First-principles data

We ran r²SCAN+rVV10 on KAmPo2 [R-3m, no. 166] and found that its partial DOS of Am 6d states at EF per eV and Am atom is 0.12, its partial DOS of Am 5f states at EF per eV and Am atom is 1.91 and its partial DOS of Po 6p states at EF per eV and Po atom is 0.58.

When VCo2Pt6 [Fmmm, no. 69] is calculated with r2SCAN, the atomic volume is 14.2 A^3/atom.

We ran r²SCAN+rVV10 on CsLiPm2S4 [Cmcm, no. 63] and found that its atomic volume is 26.1 A^3/atom.

When the As–vacancy complex (AsSi–VO) in α-quartz SiO2 is calculated with HSE06, the association energy (As_Si[0] + V_O[0] ⇌ (As_Si–V_O)[0], positive means attraction) is 2.24 eV and the association energy (As_Si[1−] + V_O[0] ⇌ (As_Si–V_O)[1−], positive means attraction) is 1.19 eV.

We ran r2SCAN on DyV6Sn6 [P6/mmm, no. 191] and found that its N(EF) is 0.31 per eV per atom.

We ran PBEsol+D3 on GaSCl [P3m1] (remark: doubtful: it includes the strain energy of another functional's geometry) and found that its relative energy vs. the R3m polymorph is 0.97 meV per atom.

When monoclinic PdSe2 (600 K) is calculated with r2SCAN, the v_median of heat carriers along the axis of largest κ is 1.5 km/s and the median heat-carrier lifetime in the most thermally conductive direction is 11 ps.

When Sc11Rh4Ga9 [Cmmm, no. 65] is calculated with r2SCAN, the average Bader charge of Sc is 1.47 e, the average Bader charge of Rh is -1.64 e and the average Bader charge of Ga is -1.06 e.

We ran HSE06 on Al2Si34C35O [Pm, no. 6] and found that its calculated bandgap is 2.60 eV.

When an In-on-Ba antisite (InBa) in Ba2InTaO6 [Fm-3m, no. 225] is calculated with r²SCAN with HSE06 band edges (remark: further charges may be stable), the 0–0 transition energy for electron capture starting from charge state +1 is 3.40 eV, the E_rel (e⁻ capture at q = +1) is 1.93 eV, the average phonon energy for electron capture in charge state +1 is 37 meV, the Huang–Rhys factor S (lower bound, electron capture, q = +1) is 52.5, the classical ΔEb for nonradiative electron capture at charge +1 is 0.28 eV and the emission peak energy for radiative electron capture in charge state +1 is 1.47 eV.

We ran HSE06 on Ge5F12 [P2_1/c, no. 14] and found that its calculated min. direct gap is 5.89 eV and its calculated SOC-corrected band gap is 5.83 eV.

We ran r2SCAN on UCo2Ge2 [C2/m, no. 12] and found that its shear elastic modulus is 56.5 GPa, its E-modulus is 148 GPa, its ν is 0.31, its D_calc is 10.6 g/cm3, its bulk modulus B is 127 GPa and its universal anisotropy is 0.42.